formula; symmetry; case; method; result
TaNbC2; P-3m1; (10-10) surface, 8.1 Å film; GGA-PBE; vacuum work function 4.72 eV
L12 La3In; Pm-3m; -; r²SCAN; formation enthalpy -0.39 eV atom⁻¹
BSi2Ta6; P-62m, No. 189; -; GGA-PBEsol; calculated bandgap 0.00 eV
A15 Ti3Hg; Pm-3n; -; r²SCAN, from the optical spectrum; conduction-electron plasma energy 2.52 eV